Computed values

crystal, space group, system, functional, result
ZnMg11Y, C2/m, -, r²SCAN, number of interstitial electrons per formula unit 4.58
tetragonal WMgSr2O6(001) surface, -, "a half-occupied layer of Sr2O2 termination above MgWO4, from the bulk band edges", r²SCAN, E_vac − E_VBM 4.19 eV
FeCrNbTa(110) surface, P4mm, thickness t = 4.3 Å, PET-OMat-S (machine-learned potential), E_surf 2.33 J/m^2
perovskite ScHoO3, -, T = 300 K, r²SCAN, median free path of the heat carriers 15 nm; median velocity of the phonons responsible for heat conduction 2.9 km s⁻¹; thermal-conductivity-weighted median phonon lifetime 4.8 ps
La2InSn2, P4/mbm, -, r²SCAN, density of states at the Fermi level 0.55 per eV per atom
RbGa3(SeO3)2F6, P63mc, -, r²SCAN, Pugh's ratio B/G 1.55; v_l 4.20 km s⁻¹; transverse speed of sound 2.47 km s⁻¹; Debye velocity 2.74 km s⁻¹; T_D 334 K; minimum lattice thermal conductivity 0.85 W/(m K)
NbTiSi2As2, P4mm, "neutral missing Si atom, supercell size: 24 atoms, reference: pure elements", SevenNet-l3i5 (machine-learned potential), defect formation energy 1.89 eV
YbPuGe2O7, C2, -, r2SCAN+U, density of states at the Fermi level 0.71 per eV per atom
PuBr2, P-3m1, -, r2SCAN+rVV10, volume-specific absorption cross-section σ_abs/V of a small sphere in H₂O (400–700 nm) 11 μm²/μm³; volume-specific absorption cross-section σ_abs/V of a small sphere in H₂O (700–1350 nm) 16 μm²/μm³
Cu4PtTa, F-43m, -, EAM (force field), bulk modulus 183 GPa
Ba2LuNbO6, Fm-3m, -, r²SCAN, Pugh's ratio B/G 1.64; v_l 6.23 km s⁻¹; transverse speed of sound 3.61 km s⁻¹; Debye velocity 4.01 km s⁻¹; T_D 487 K; minimum lattice thermal conductivity 1.2 W/(m K)
W7Ti, R-3m, -, r²SCAN, interband contribution to ε_2 at 3 eV 19; interband contribution to ε_2 at 5 eV 20